| Formula | Symmetry | Functional | Result |
|---|---|---|---|
| CuRh<sub>3</sub>Y<sub>4</sub> | #123 | r²SCAN | convex hull distance ΔE<sub>hull</sub> 21 meV/atom; cohesive energy per atom 5.30 eV atom⁻¹; Fermi-level density of states 0.59 per eV per atom; bare Sommerfeld coefficient 11.20 mJ/(mol K²); crystal density 7.50 g/cm3 |
| Cs4Pa3Ge4O17 | C2/m | r²SCAN | convex hull distance ΔE<sub>hull</sub> 0.0 meV/atom; cohesive energy per atom 5.71 eV atom⁻¹; Fermi-level density of states 0.43 per eV per atom; bare Sommerfeld coefficient 28.6 mJ/(mol K²); crystal density 5.48 g/cm3; formation energy with SOC -2.665 eV atom⁻¹ |
| ZnCr<sub>4</sub>GeN<sub>2</sub> | #187 | r²SCAN | convex hull distance ΔE<sub>hull</sub> 102 meV/atom; cohesive energy per atom 3.96 eV atom⁻¹; Fermi-level density of states 0.54 per eV per atom; bare Sommerfeld coefficient 10.16 mJ/(mol K²); crystal density 6.62 g/cm3 |
| PtIrMnTa | #47 | r²SCAN | convex hull distance ΔE<sub>hull</sub> 91 meV/atom; cohesive energy per atom 6.61 eV atom⁻¹; Fermi-level density of states 0.50 per eV per atom; bare Sommerfeld coefficient 4.76 mJ/(mol K²); crystal density 17.32 g/cm3; formation energy with SOC -0.612 eV atom⁻¹ |
| Fe<sub>2</sub>Ti<sub>2</sub>Ba<sub>2</sub>As<sub>4</sub>O | #139 | r²SCAN | convex hull distance ΔE<sub>hull</sub> 1 meV/atom; cohesive energy per atom 4.67 eV atom⁻¹; Fermi-level density of states 0.21 per eV per atom; bare Sommerfeld coefficient 5.5 mJ/(mol K²); crystal density 5.81 g/cm3 |
| rocksalt BiLu | - | r²SCAN+rVV10 | convex hull distance ΔE<sub>hull</sub> 0.0 meV/atom; cohesive energy per atom 4.50 eV atom⁻¹; Fermi-level density of states 0.11 per eV per atom; bare Sommerfeld coefficient 0.54 mJ/(mol K²); crystal density 10.87 g/cm3; formation energy with SOC -0.912 eV atom⁻¹ |
| FeOs2Be3 | P63/mmc | r²SCAN | convex hull distance ΔE<sub>hull</sub> 119 meV/atom; cohesive energy per atom 5.53 eV atom⁻¹; Fermi-level density of states 0.67 per eV per atom; bare Sommerfeld coefficient 9.42 mJ/(mol K²); crystal density 12.65 g/cm3; formation energy with SOC -0.153 eV atom⁻¹ |
| Ga<sub>3</sub>InPd | #11 | r²SCAN | convex hull distance ΔE<sub>hull</sub> 54 meV/atom; cohesive energy per atom 3.24 eV atom⁻¹; Fermi-level density of states 0.28 per eV per atom; bare Sommerfeld coefficient 3.30 mJ/(mol K²); crystal density 7.81 g/cm3 |
| TeSe | #139 | r²SCAN+rVV10 | convex hull distance ΔE<sub>hull</sub> 88 meV/atom; cohesive energy per atom 2.53 eV atom⁻¹; Fermi-level density of states 0.34 per eV per atom; bare Sommerfeld coefficient 1.60 mJ/(mol K²); crystal density 6.30 g/cm3; formation energy with SOC 0.070 eV atom⁻¹ |
| Co<sub>2</sub>ZrHf<sub>2</sub>Si<sub>3</sub> | #63 | r²SCAN | convex hull distance ΔE<sub>hull</sub> 19 meV/atom; cohesive energy per atom 6.06 eV atom⁻¹; Fermi-level density of states 0.52 per eV per atom; bare Sommerfeld coefficient 9.92 mJ/(mol K²); crystal density 8.89 g/cm3; formation energy with SOC -0.830 eV atom⁻¹ |
| Cu11P3 | Amm2 | r²SCAN | convex hull distance ΔE<sub>hull</sub> 94 meV/atom; cohesive energy per atom 3.77 eV atom⁻¹; Fermi-level density of states 0.16 per eV per atom; bare Sommerfeld coefficient 5.2 mJ/(mol K²); crystal density 7.98 g/cm3 |
| Hf2AuAl2 | C2/m | r²SCAN | convex hull distance ΔE<sub>hull</sub> 53 meV/atom; cohesive energy per atom 5.18 eV atom⁻¹; Fermi-level density of states 0.36 per eV per atom; bare Sommerfeld coefficient 4.20 mJ/(mol K²); crystal density 10.86 g/cm3; formation energy with SOC -0.537 eV atom⁻¹ |
| GaPtTiMg | #216 | r²SCAN | convex hull distance ΔE<sub>hull</sub> 106 meV/atom; cohesive energy per atom 4.38 eV atom⁻¹; Fermi-level density of states 0.49 per eV per atom; bare Sommerfeld coefficient 4.60 mJ/(mol K²); crystal density 8.79 g/cm3; formation energy with SOC -0.637 eV atom⁻¹ |
| PdNiZr | #12 | r²SCAN | convex hull distance ΔE<sub>hull</sub> 77 meV/atom; cohesive energy per atom 5.37 eV atom⁻¹; Fermi-level density of states 0.64 per eV per atom; bare Sommerfeld coefficient 4.50 mJ/(mol K²); crystal density 9.01 g/cm3 |
| Ni2AgGa | P4/mmm | r²SCAN | convex hull distance ΔE<sub>hull</sub> 198 meV/atom; cohesive energy per atom 3.81 eV atom⁻¹; Fermi-level density of states 0.25 per eV per atom; bare Sommerfeld coefficient 2.40 mJ/(mol K²); crystal density 9.56 g/cm3 |
| Sr2Cu3Zn2 | C2/m | r²SCAN | convex hull distance ΔE<sub>hull</sub> 71 meV/atom; cohesive energy per atom 2.70 eV atom⁻¹; Fermi-level density of states 0.50 per eV per atom; bare Sommerfeld coefficient 8.26 mJ/(mol K²); crystal density 5.67 g/cm3 |